r2SCAN run on ZnAgLiF₄ in Imma, orthorhombic finished: valence-band separation E_v1 − E_v2 = 0.00 eV
r²SCAN+U+rVV10 run on vanadium trichloride in P1̄, triclinic finished: EFG V_zz (V) = -8.47 ×10²¹ V/m², asymmetry parameter η of the V EFG tensor = 0.05, absolute value of the nuclear quadrupole coupling constant of vanadium = 10.7 MHz, highest nuclear quadrupole resonance frequency of vanadium = 2.28 MHz
PBEsol run on RuNb₅Ge₂ in P4̄m2, tetragonal finished: V/N = 16.0 Å³ per atom
rev-vdW-DF2 run on lead monosulfide in I4/mmm, tetragonal finished: bulk modulus B_0 = 57 GPa; vs observed: PbS (galena, Fm-3m): bulk modulus 62.2 GPa (single crystal, 298 K, from single-crystal elastic constants)